Calculated properties

| Crystal | Symmetry | Theory | Result |
|---|---|---|---|
| Na2In3GaBr6 | C2/m | r2SCAN+rVV10 | Br 4p orbital occupancy per atom 5.5; Br 4p-band center vs. VBM (occupied states) -2.96 eV |
| Fe3Y | P6_3/mmc | DFT (r2SCAN) | Y 4d orbital occupancy per atom 2.4; occupied Y 4d band centre relative to E_F -1.87 eV; Fe 3d orbital occupancy per atom 6.8; occupied Fe 3d band centre relative to E_F -2.26 eV |
| Ru2MnAl | P4/mmm | DFT (r2SCAN) | Ru 4d orbital occupancy per atom 7.5; occupied Ru 4d band centre relative to E_F -2.55 eV; Mn 3d orbital occupancy per atom 5.5; occupied Mn 3d band centre relative to E_F -2.71 eV; Al 3p orbital occupancy per atom 2.1; occupied Al 3p band centre relative to E_F -3.77 eV |
| Sn2BiTe3 | Immm | r2SCAN+rVV10 | Bi 6s orbital occupancy per atom 2.0; occupied Bi 6s band centre relative to E_F -11.44 eV; Bi 6p orbital occupancy per atom 2.8; occupied Bi 6p band centre relative to E_F -3.58 eV; Sn 5s orbital occupancy per atom 1.9; occupied Sn 5s band centre relative to E_F -6.79 eV |
| CoTa3(PO4)6 | P1 | r2SCAN+U | Co 3d orbital occupancy per atom 6.7; Co 3d-band center vs. VBM (occupied states) -4.60 eV; Ta 5d orbital occupancy per atom 2.3; Ta 5d-band center vs. VBM (occupied states) -4.78 eV; P 3p orbital occupancy per atom 1.0; P 3p-band center vs. VBM (occupied states) -5.25 eV |
| Pt2Mg3Si2 | Pbcm | DFT (r2SCAN) | Pt 5d orbital occupancy per atom 9.2; occupied Pt 5d band centre relative to E_F -4.65 eV; Si 3p orbital occupancy per atom 3.5; occupied Si 3p band centre relative to E_F -3.96 eV |
| V4La11O26 | P-1 | r2SCAN+U | La 5d orbital occupancy per atom 1.1; occupied La 5d band centre relative to E_F -4.63 eV; La 4f orbital occupancy per atom 0.2; occupied La 4f band centre relative to E_F -3.61 eV; V 3d orbital occupancy per atom 2.9; occupied V 3d band centre relative to E_F -5.90 eV |
| MgCuLaSe3 | P2_1/m | DFT (r2SCAN) | La 5d orbital occupancy per atom 1.8; La 4f orbital occupancy per atom 0.2; La 4f-band center vs. VBM (occupied states) -1.86 eV; Cu 3d orbital occupancy per atom 9.7; Cu 3d-band center vs. VBM (occupied states) -2.15 eV; Se 4p orbital occupancy per atom 4.9 |
| RuLaBa2O6 | R-3 | DFT (r2SCAN) | Ba 5p orbital occupancy per atom 5.9; Ba 5p-band center vs. VBM (occupied states) -11.53 eV; La 5d orbital occupancy per atom 1.4; La 5d-band center vs. VBM (occupied states) -3.02 eV; La 4f orbital occupancy per atom 0.3; La 4f-band center vs. VBM (occupied states) -1.96 eV |
| Mo2TeS3 | P3m1 | r2SCAN+rVV10 | S 3p orbital occupancy per atom 4.3; S 3p-band center vs. VBM (occupied states) -4.13 eV |
| Pt7Mg4Si6 | Im-3m | DFT (r2SCAN) | Pt 5d orbital occupancy per atom 9.0; occupied Pt 5d band centre relative to E_F -4.96 eV; Si 3p orbital occupancy per atom 3.1; occupied Si 3p band centre relative to E_F -4.86 eV |
| KTl3Se2O6 | C2/m | DFT (r2SCAN) | Se 4p orbital occupancy per atom 2.2; Se 4p-band center vs. VBM (occupied states) -4.96 eV; O 2p orbital occupancy per atom 4.9; O 2p-band center vs. VBM (occupied states) -2.69 eV |